Simulation summary

We ran r2SCAN meta-GGA on CaYRu<sub>2</sub>In<sub>4</sub> (space group Amm2) and found that its average QTAIM charge of Ca is 1.34 e, its average QTAIM charge of Y is 1.63 e, its average QTAIM charge of Ru is -1.22 e and its average QTAIM charge of In is -0.13 e.

We ran r2SCAN meta-GGA on SrGe<sub>2</sub>B<sub>2</sub>O<sub>8</sub> (space group Pnma) and found that its average QTAIM charge of Sr is 1.70 e, its average QTAIM charge of Ge is 2.52 e, its average QTAIM charge of B is 2.45 e and its average QTAIM charge of O is -1.45 e.

We ran r2SCAN+rVV10 on C<sub>12</sub>H<sub>13</sub>N<sub>5</sub>O<sub>2</sub> (space group P-1) and found that its average QTAIM charge of C is 0.45 e, its average QTAIM charge of H is 0.15 e, its average QTAIM charge of O is -0.88 e and its average QTAIM charge of N is -1.13 e.

We ran r2SCAN+rVV10 on Ba<sub>8</sub>Bi<sub>3</sub>PI<sub>4</sub> (space group R-3m) and found that its average QTAIM charge of Ba is 1.34 e, its average QTAIM charge of Bi is -1.79 e, its average QTAIM charge of P is -1.94 e and its average QTAIM charge of I is -0.84 e.

We ran r2SCAN meta-GGA on MgPt<sub>7</sub>Bi<sub>2</sub>P<sub>2</sub> (space group I4/mmm) and found that its average QTAIM charge of Mg is 1.67 e, its average QTAIM charge of Pt is -0.52 e, its average QTAIM charge of Bi is 0.68 e and its average QTAIM charge of P is 0.31 e.

When BaNb<sub>2</sub>O<sub>6</sub> (space group Pmma) is calculated with r2SCAN meta-GGA, the average QTAIM charge of Ba is 1.69 e, the average QTAIM charge of Nb is 2.90 e and the average QTAIM charge of O is -1.25 e.

We ran r2SCAN meta-GGA on Dy<sub>3</sub>Ni<sub>6</sub>Al<sub>2</sub> (space group Im-3m) and found that its average QTAIM charge of Dy is 1.29 e, its average QTAIM charge of Ni is -1.03 e and its average QTAIM charge of Al is 1.16 e.

We ran r2SCAN meta-GGA on BaSr<sub>2</sub>Ca<sub>6</sub> (space group P4<sub>2</sub>/mnm) and found that its average QTAIM charge of Ba is 0.58 e and its average QTAIM charge of Sr is 0.80 e.

When Hf<sub>4</sub>AuC<sub>2</sub>Bi (space group P-6m2) is calculated with r2SCAN meta-GGA, the average QTAIM charge of Hf is 1.72 e, the average QTAIM charge of Au is -1.42 e, the average QTAIM charge of C is -2.28 e and the average QTAIM charge of Bi is -0.91 e.

We ran r2SCAN+U on Ac<sub>2</sub>CuO<sub>4</sub> (space group I4/mmm) and found that its average QTAIM charge of Cu is 1.13 e, its average QTAIM charge of Ac is 2.23 e and its average QTAIM charge of O is -1.40 e.

We ran r2SCAN meta-GGA on V<sub>2</sub>H (space group C2/m) and found that its average QTAIM charge of V is 0.36 e and its average QTAIM charge of H is -0.71 e.

We ran r2SCAN+rVV10 on K<sub>2</sub>CaInSb<sub>2</sub> (space group Ibam) and found that its average QTAIM charge of K is 0.76 e, its average QTAIM charge of Ca is 1.34 e, its average QTAIM charge of In is 0.15 e and its average QTAIM charge of Sb is -1.50 e.

When Ba<sub>2</sub>LaS<sub>3</sub> (space group C2/m) is calculated with r2SCAN+rVV10, the average QTAIM charge of Ba is 1.34 e, the average QTAIM charge of La is 1.79 e and the average QTAIM charge of S is -1.49 e.

We ran r2SCAN meta-GGA on Y<sub>2</sub>RhPt<sub>3</sub>Al<sub>4</sub> (space group P-4m2) and found that its average QTAIM charge of Y is 1.83 e, its average QTAIM charge of Rh is -1.72 e, its average QTAIM charge of Pt is -3.14 e and its average QTAIM charge of Al is 1.87 e.

We ran r2SCAN+rVV10 on C<sub>13</sub>H<sub>17</sub>NOS (space group P-1) and found that its average QTAIM charge of C is 0.13 e, its average QTAIM charge of H is 0.05 e, its average QTAIM charge of O is -1.11 e, its average QTAIM charge of N is -1.27 e and its average QTAIM charge of S is -0.07 e.

We ran r2SCAN+rVV10 on SeAtCl (space group P1) and found that its average QTAIM charge of Se is 0.17 e, its average QTAIM charge of At is 0.29 e and its average QTAIM charge of Cl is -0.46 e.

When Rb<sub>3</sub>AuF<sub>8</sub> (space group P6<sub>3</sub>mc) is calculated with r2SCAN meta-GGA, the average QTAIM charge of Rb is 0.91 e, the average QTAIM charge of Au is 2.19 e and the average QTAIM charge of F is -0.61 e.

When NaSrCeF6 (space group P3) is calculated with r2SCAN+U, the average QTAIM charge of Na is 0.91 e, the average QTAIM charge of Sr is 1.72 e, the average QTAIM charge of Ce is 2.35 e and the average QTAIM charge of F is -0.83 e.

We ran r2SCAN+U on W<sub>18</sub>O<sub>49</sub> (space group P2/m) and found that its average QTAIM charge of W is 3.08 e and its average QTAIM charge of O is -1.13 e.

When NbPtTe<sub>5</sub> (space group Cmcm) is calculated with r2SCAN+rVV10, the average QTAIM charge of Pt is -0.47 e, the average QTAIM charge of Nb is 1.29 e and the average QTAIM charge of Te is -0.16 e.

When C<sub>30</sub>H<sub>24</sub>F<sub>6</sub>N<sub>8</sub>O<sub>8</sub>S<sub>2</sub>Zn (space group P-1) is calculated with r2SCAN+rVV10, the average QTAIM charge of Zn is 1.35 e, the average QTAIM charge of C is 0.44 e, the average QTAIM charge of O is -1.35 e, the average QTAIM charge of N is -1.32 e, the average QTAIM charge of H is 0.16 e and the average QTAIM charge of S is 3.50 e.

When AuSiF<sub>6</sub> (space group P-1) is calculated with r2SCAN meta-GGA, the average QTAIM charge of Au is 1.32 e, the average QTAIM charge of Si is 3.41 e and the average QTAIM charge of F is -0.79 e.

We ran r2SCAN meta-GGA on La<sub>2</sub>Mg<sub>6</sub>Ga<sub>3</sub> (space group P-62m) and found that its average QTAIM charge of La is 1.36 e and its average QTAIM charge of Ga is -2.90 e.

We ran r2SCAN meta-GGA on Mn<sub>3</sub>RhP<sub>2</sub> (space group Pmc2<sub>1</sub>) and found that its average QTAIM charge of Mn is 0.82 e, its average QTAIM charge of Rh is -0.47 e and its average QTAIM charge of P is -0.99 e.